Calculated properties

1. LaZrN2 (lanthanum zirconium nitride) in R-3m, (10-14) facet: r²SCAN work function 1.67 eV
2. 1T-SnS2 (0001), S termination above Sn: r²SCAN+rVV10 cleavage energy 17.0 meV/Å², tensile surface stress averaged over directions 0.1 N/m
3. Zn2As2O7 in C2/m: r²SCAN energy above hull 10 meV/atom, cohesive energy 4.07 eV/atom, density 4.99 g/cm³
4. BaPbCu2F8 (barium lead copper fluoride) in I422: r²SCAN+U field gradient Vzz (Ba) 7.00 ×10²¹ V/m², field gradient's asymmetry (Ba) 0.00, quadrupole coupling size (Ba) 39.9 MHz, highest NQR line (Ba) 20.0 MHz, field gradient Vzz (Pb) 2.71 ×10²¹ V/m², field gradient's asymmetry (Pb) 0.00
5. rock-salt MnTe in Fm-3m: r²SCAN+rVV10 mean phonon frequency (Mn) 116 cm-1, mean phonon frequency (Te) 94 cm-1
6. CaHfSi2O7 in C2: r²SCAN volume 12.3 Å³/atom
7. Rb2K2BeAs2 (rubidium potassium beryllium arsenide) in R-3m: r²SCAN+rVV10 mean phonon frequency (Rb) 69 cm-1, mean phonon frequency (K) 96 cm-1, mean phonon frequency (Be) 452 cm-1, mean phonon frequency (As) 111 cm-1
8. Ti-Rh-Co-Sn compound TiRhCoSn in F-43m, (110) facet, thickness t = 8.7 Å: rVV10 (remark: not the ground state; doubtful: it includes the strain energy of another functional's geometry) surface energy 1.49 J/m2
9. SrMg2Bi2(0001)/Ag2BaS2(0001): r²SCAN+rVV10 work of separation 1.09 J/m², shortest distance across 2.44 Å, interface dipole -0.208 eV
10. Yb-Ni-Sn compound Yb7Ni4Sn13 in P4/m: r²SCAN shear modulus 34.7 GPa, Young's modulus 89.0 GPa, Poisson ratio 0.28, density 8.89 g/cm³, hydrostatic bulk modulus 68.3 GPa, universal anisotropy index 0.11
11. Hf3Pd4Ge2Si2 in Immm: r²SCAN states at the Fermi level 0.19 per eV per atom
12. YNiO3 (yttrium nickel oxide) in R-3c, neutral vacant Y site (Va_Y), 40-atom supercell: PBEsol+DMFT largest lasting moment of a d shell in the paramagnet 0.662 μB, largest instantaneous moment of a d shell 1.382 μB
13. Ta2Te2Se3S3 in Pm, superlattice with 1/1 periodicity: PET-MAD-S 1.6 (machine-learned potential) elastic Debye temperature 220.9 K
14. Fe2NiRhSbAs7 in P1: r²SCAN formation energy -0.24 eV/atom
15. Sr-Pd-Ag compound Sr2Pd5Ag5 in Pmmm: r²SCAN interband ε2 (0.5 eV) 15, interband ε2 (0.75 eV) 21, interband ε2 (1 eV) 22, interband ε2 (1.25 eV) 22, interband ε2 (1.5 eV) 27, interband ε2 (2 eV) 17
16. tetragonal EuVO4 in I4_1/amd: r²SCAN field gradient Vzz (V) -4.26 ×10²¹ V/m², field gradient's asymmetry (V) 0.22, quadrupole coupling size (V) 5.36 MHz, highest NQR line (V) 1.14 MHz, field gradient Vzz (O) 2.01 ×10²¹ V/m², field gradient's asymmetry (O) 0.72
17. Pd-Au-In compound Pd5Au4In in P4/mmm: r²SCAN unscreened plasma energy of free electrons 5.16 eV, least unscreened plasma energy over polarisations 4.80 eV, plasmonic quality −ε1/ε2 at 633 nm 0.61, sunlight absorbed by an opaque piece 34 %, daylight through a 10 nm film 30 %, width of hyperbolic range 0.00 eV
18. Co2Al4O9 (cobalt aluminum oxide) in P-3c1, temperature: 300, mass of: Co, mass: 69.7: Boltzmann equation in r²SCAN, with Co's mass set to 69.7 share of the lattice thermal conductivity that is tunnelling between modes at 300 K by the Boltzmann equation in r2SCAN, with one element's mass changed 2.00 %, share of the heat-carrying phonons' scattering that is by four-phonon collisions at 300 K by the Boltzmann equation in r2SCAN, with one element's mass changed 2.0 %, free path beyond which half of the heat is carried at 300 K by the Boltzmann equation in r2SCAN, with one element's mass changed 103.5 nm, lattice thermal conductivity along a at 300 K by the Boltzmann equation in r2SCAN, with one element's mass changed 32.16 W/(m K), lattice thermal conductivity along b at 300 K by the Boltzmann equation in r2SCAN, with one element's mass changed 32.16 W/(m K), lattice thermal conductivity along c at 300 K by the Boltzmann equation in r2SCAN, with one element's mass changed 31.92 W/(m K)
19. IrGe4(10-11)/AlInAs2(100) [zincblende (110)]: r²SCAN+rVV10 (remark: this method failed a lab check: work of separation) work of separation 1.13 J/m²
20. W-Ru-Ir compound W2Ru3Ir3 in Pm: r²SCAN states at the Fermi level 0.41 per eV per atom
21. BaCa2LaAu in P4/mmm: r²SCAN volume 41.6 Å³/atom
22. potassium graphite (KC8): r²SCAN resistivity rise at 300 K 0.57 % per K, resistivity at 77 K 1.3 μΩ cm, resistivity of 8nm wire along best of three axes at 300 K 13 μΩ cm, current weighted mean free path at 300 K 20 nm, Drude lifetime at 300 K 27 fs, electronic thermal conductivity by Wiedemann Franz at 300 K 70 W/(m K)
23. HgF2 (mercury fluoride) in Fm-3m: r²SCAN elastic constant (C11) 159 GPa, elastic constant (C12) 78.9 GPa, elastic constant (C44) 10.5 GPa
24. Mg2Cd3TeS4 in I-4m2, electron transport: HSE06+SOC Seebeck coefficient at 300 K (doping 1e+18 per cm³) -286 μV/K, Seebeck coefficient at 300 K (doping 1e+19 per cm³) -116 μV/K, Seebeck coefficient at 300 K (doping 1e+20 per cm³) -31 μV/K